DFT results

According to DFT-PBEsol, Cu₂GaBTe₃Se in P1, #1 has a unit cell volume (8 atoms) of 180.4 Å³ and a volume per atom of 22.56 Å³.

According to CHGNet 0.3.0 (machine-learned potential), anatase hafnium oxide in I4₁/amd, #141 has a volume of the conventional unit cell of 170.5 Å³ and a number of atoms in the cell of 12.

At the DFT (r2SCAN) level, Cd5S2Se3 in R-3m shows a unit-cell volume (hexagonal axes, 30 atoms) of 656.2 Å³.

According to DFT (LDA), the cesium potassium sodium antimonide CsKNaSb in P3̄m1, #164 has a unit-cell volume of 301.4 Å³ and a number of atoms in the cell of 8.

According to DFT (r2SCAN), Ba5AlI4 in I4/m has a unit-cell volume of 895.0 Å³ and a number of atoms in the cell of 20.

According to revPBE+D3, alpha-magnesium antimonide has a unit cell volume (5 atoms) of 123.5 Å³.

According to DFT (r2SCAN), the scandium manganese ruthenium silicide Sc₂MnRu₅Si₂ in P4/mbm, #127 has a unit cell volume of 295.8 Å³ and a number of atoms in the cell of 20.

At the DFT (r2SCAN) level, Ti5Mn4 in R-3 shows a volume of the unit cell (hexagonal axes, 54 atoms) of 791.6 Å³.